DFT results

Q: What does HSE06 give for La on Ba's site in Ba2YGaTe5 (Cmc21) (site 4a at 0 0.13 0.36)?
A: The ε(+/0) − Ev is 1.06 eV and the Ec − ε(+/0) is 0.02 eV.

Q: What does DD-RSH-CAM give for interstitial H in NaLuS2 (R-3m)?
A: The ε(+/-) − Ev is 2.59 eV and the Ec − ε(+/-) is 1.42 eV.

Task: estimate the r²SCAN+rVV10 with HSE06 band edges result for a Te_Bi center in skippenite (Bi2TeSe2).
Answer: ε(+/-) − Ev 0.77 eV and Ec − ε(+/-) 0.43 eV

Task: estimate the PBE0 result for the La_Hf–Sc_Hf center in HfZrO4 (hafnium zirconate) (Pc) (ordered alloy phase) (remark: the host may rearrange around La_Hf–Sc_Hf(0)).
Answer: ε(0/2-) − Ev 1.69 eV

Task: estimate the HSE06 result for a Cl_O center in Sr2GeO4 (strontium orthogermanate) (P2_1/c) (4e Wyckoff site, (x, y, z) = (0.14, 0.17, 0.14)).
Answer: ε(+/-) − Ev 4.40 eV and Ec − ε(+/-) 1.13 eV

Task: estimate the DD-RSH-CAM result for an Au_i center in ZnAu2F8 (P2_1/c).
Answer: ε(2+/+) − Ev 2.79 eV, Ec − ε(2+/+) 4.33 eV, ε(+/-) − Ev 5.17 eV and Ec − ε(+/-) 1.95 eV

Task: estimate the r²SCAN with HSE06 band edges result for a Tb_Cd center in Cu2CdSiTe2S2 (Fmm2) (remark: 4f levels left out).
Answer: ε(+/0) − Ev 1.15 eV and Ec − ε(+/0) 0.02 eV

Task: estimate the r2SCAN result for the S_O–v_O center in wurtzite zinc(II) oxide (P6_3mc).
Answer: ε(2+/0) − Ev 0.69 eV